Simulation summary

NaTlBr4 in Cmcm by DFT-HSE06 -> computed min. direct gap 2.65 eV, bandgap calculated with spin–orbit coupling (SOC) 2.54 eV, computed minimum direct band gap with spin-orbit coupling 2.54 eV
CaO2 in I4/mmm by GW (G0W0@r2SCAN) -> computed min. direct gap 6.57 eV, quasi-particle pole strength at the valence band top 0.78, quasi-particle pole strength at the conduction band bottom 0.81
In5As3Se3 in Pmm2 by GW (G0W0@r2SCAN) -> computed min. direct gap 1.04 eV, quasi-particle pole strength at the valence band top 0.72, quasi-particle pole strength at the conduction band bottom 0.77, bandgap calculated with spin–orbit coupling (SOC) 1.01 eV, computed minimum direct band gap with spin-orbit coupling 1.03 eV
CoHg2KO4 in I222 by DFT-HSE06 -> computed min. direct gap 2.45 eV, bandgap calculated with spin–orbit coupling (SOC) 2.22 eV
C2H5ClN4 in P21/c by DFT-HSE06 -> computed min. direct gap 5.58 eV, bandgap calculated with spin–orbit coupling (SOC) 5.57 eV
TiP2S6 in Fdd2 by DFT-HSE06 -> computed min. direct gap 2.36 eV, bandgap calculated with spin–orbit coupling (SOC) 2.32 eV
SnThK2S4 in P2/m by DFT-HSE06 -> computed min. direct gap 2.18 eV, bandgap calculated with spin–orbit coupling (SOC) 1.91 eV, computed minimum direct band gap with spin-orbit coupling 2.18 eV
WMnCuO6 in P42nm by r2SCAN+U -> computed min. direct gap 0.24 eV, bandgap calculated with spin–orbit coupling (SOC) 0.13 eV